Simulation summary

BaPbFeNbO6 (F-43m); LDA (remark: doubtful: it includes the strain energy of another functional's geometry); mixing enthalpy with respect to Fm$\bar{3}$m Ba$_2$FeNbO$_6$ and Fm$\bar{3}$m Pb$_2$FeNbO$_6$ -0.164 meV/atom